Computed values

crystal & symmetry & method & result \\
\hline
Sc6As3TeSe2 & C2/m & r²SCAN+D3(BJ)-ATM+SOC & conventional cell volume 504.9 Å³; number of formula units Z 2 \\
Cr4Mn3LaO12 & C2/c & r²SCAN+U & conventional cell volume (Z = 4) 892.8 Å³; volume per atom 11.16 Å³ \\
Y2SiS & R-3m & PET-OMAD-S (machine-learned potential) & conventional cell volume (hexagonal axes) 268.0 Å³; number of atoms in the cell 12 \\
AuCaBaSb & F-43m & r²SCAN+rVV10 & conventional cell volume (Z = 4) 485.6 Å³ \\